Computed values

Crystal  Space group  System  Theory  Remark  Result
Pd5SbAs  P4/mmm  -  r2SCAN meta-GGA  -  average QTAIM charge of Pd -0.14 e; average QTAIM charge of Sb 0.53 e; average QTAIM charge of As 0.17 e
RuV2Ge  Ama2  -  r2SCAN meta-GGA  -  V 3d contribution to N(EF) in states per eV per V atom 0.76; Ru 4d contribution to N(EF) in states per eV per Ru atom 0.47; Ge 4s contribution to N(EF) in states per eV per Ge atom 0.010; Ge 4p contribution to N(EF) in states per eV per Ge atom 0.10
Hf2PaNa3Se6  C2/m  -  r2SCAN meta-GGA  -  DOS at the Fermi level (SOC included) 0.38 per eV per atom
Ti2Rh5Ga  Pbam  -  r2SCAN meta-GGA  -  color coordinate L* 82; color coordinate a* 0.00; CIE b* -3; CIELAB chroma 3
NaTeBr4  Cccm  -  r²SCAN+rVV10  -  color coordinate L* 66; color coordinate a* 10; CIE b* 8; CIELAB chroma 13
CuTiLa2As2O2  P-4m2  -  r2SCAN meta-GGA  -  lanthanum 5d occupation number per atom 1.4; La 5d-band center vs. EF (occupied states) -4.74 eV; lanthanum 4f occupation number per atom 0.2; La 4f-band center vs. EF (occupied states) -3.98 eV; titanium 3d occupation number per atom 2.9; Ti 3d-band center vs. EF (occupied states) -2.37 eV
AlGaCo4Ti2  P4/mmm  -  r2SCAN meta-GGA  -  shear elastic modulus 117 GPa; modulus of elasticity 288 GPa; Poisson's ratio 0.23; density ρ 7.22 g/cm³; hydrostatic bulk modulus 175 GPa; universal anisotropy 0.22
WV3Si2  Fmm2  -  DFT (PBEsol)  -  minimum optical phonon frequency ω_min at the Γ point (imaginary modes negative) 125.1 cm-1; λe-ph 0.822; conduction-electron mean free path at 300 K 1.972 nm
Ruddlesden-Popper Ti2Ca3O7  -  Cl-for-O substitution, site 8b at 0.2 0.19 0.52  HSE06 hybrid DFT  -  (+/0) charge transition level above the VBM 4.06 eV; donor ionization energy (+/0) 0.00 eV
SrHfV2MoO11  Cc  -  r2SCAN meta-GGA  -  calculated min. direct gap 2.70 eV
KSbS2  C2/c  -  r²SCAN+rVV10  -  volume per atom 29 A^3/atom
Au4CuHf  C2/m  -  r2SCAN meta-GGA  -  DOS at the Fermi level (SOC included) 0.46 per eV per atom
Ga2AuPdSr  I-4m2  -  r2SCAN meta-GGA  -  abs(CQ) for Pd 92.0 MHz; highest ν_NQR(Pd) 27.6 MHz; Vzz(Ga) 1.34 ×10²¹ V/m²; EFG asymmetry parameter η at the Ga site 0.85; abs(CQ) for Ga 5.54 MHz; highest ν_NQR(Ga) 3.08 MHz
AgGdGe  P6_3/mmc  -  PET-OMat-S (machine-learned potential)  -  formation energy per atom -0.6 eV atom⁻¹
Cd4RbAs3  R-3m  -  r²SCAN+SOC  The undoped crystal's own electrons and holes change the coefficient by 10 μV/K or more up to 10¹⁹ per cm³ at 300 K, up to 10²⁰ at 600 K and up to 10²⁰ at 900 K, and the second set's often at heavier doping and lower temperature too. Those values, of which some even have their sign reversed, hang on the gap, and on giving electrons and holes the same relaxation time. r2SCAN usually makes a gap too narrow  300 K thermoelectric power (TEP) without doping -96 μV K⁻¹; 600 K thermoelectric power (TEP) without doping -80 μV K⁻¹; 900 K thermoelectric power (TEP) without doping -69 μV K⁻¹
V3SiC  Cmcm  -  r2SCAN meta-GGA  -  V RMS displacement per axis at 298 K 0.059 angstrom; Si RMS displacement per axis at 298 K 0.061 angstrom; C RMS displacement per axis at 298 K 0.061 angstrom
Ta2ZrB4  Immm  -  r2SCAN meta-GGA  -  Vzz(Zr) 2.90 ×10²¹ V/m²; EFG asymmetry parameter η at the Zr site 0.28; abs(CQ) for Zr 12.4 MHz; highest ν_NQR(Zr) 3.65 MHz; Vzz(Ta) 10.3 ×10²¹ V/m²; EFG asymmetry parameter η at the Ta site 0.31
B2O3  P2_12_12_1  -  r2SCAN meta-GGA  -  hole effective mass along the c axis 3.6 m_e; m*h,a 5.6 m_e; m*h,b 10 m_e
Ag0.1Cu0.9AlO2  R-3m  random alloy  r2SCAN meta-GGA  -  volume per atom 10 A^3/atom
HfZrRh2P2  R3m  -  DFT (PBEsol)  without LO-TO splitting  highest phonon wavenumber at q = 0 (without LO–TO splitting) 298 cm-1
C8H8Cl2N4  P-1  -  r²SCAN+rVV10  -  average QTAIM charge of C 0.63 e; average QTAIM charge of H 0.05 e; average QTAIM charge of N -1.26 e; average QTAIM charge of Cl -0.20 e
ZrCaB4  P6/mmm  -  r2SCAN meta-GGA  -  DOS at the Fermi level 0.28 per eV per atom
InMnK2Cl6  P-1  -  HSE06 hybrid DFT  -  calculated electronic band gap 2.1 eV
MgNaAs  P-6m2  -  MN12-SX  -  calculated electronic band gap 0.9 eV
Pd6Ba2SbAs  R-3m  -  r2SCAN meta-GGA  -  avg. Im ε_inter for λ from 800 to 2500 nm 20
Co7Zr4Ge6  Im-3m  -  PET-OMat-S (machine-learned potential)  -  formation energy per atom -0.6 eV atom⁻¹
W4Zn3MgO16  P2  -  r2SCAN meta-GGA  signs depend on the cell's orientation  piezoelectric coefficient d34 -4.4 pC/N; piezoelectric coefficient d36 -3.1 pC/N
C10H20I8S4  P-1  -  HSE06 hybrid DFT  -  calculated electronic band gap 2.8 eV
defect chalcopyrite Ga2ZnS4  I-4  -  r2SCAN meta-GGA  -  electron mass m* in the basal (ab) plane 0.25 m_e; effective mass of electrons along the crystallographic c axis 0.29 m_e
Ca2IBr3  P-3m1  -  r²SCAN+rVV10  -  average atomic basin volume of calcium from Bader analysis 13.9 Å^3; average atomic basin volume of iodine from Bader analysis 51.7 Å^3; average atomic basin volume of bromine from Bader analysis 42.0 Å^3
CuPN2  I-42d  Ge-for-N substitution, 5% Ge  HSE06 hybrid DFT  -  calculated widest band gap in the vicinity of the Fermi level 0.857 eV; calculated HOMO-LUMO energy gap ΔEHL 0.837 eV; net μ_spin per cell 1 Bohr magnetons; largest on-site spin moment 0.208 Bohr magnetons
rhombohedral Sb2Te3  -  As-for-Te substitution, site 6c at 0 0 0.21  HSE06 hybrid DFT  -  acceptor ionization energy (0/-) 0.00 eV; (0/-) charge transition level below the CBM 0.45 eV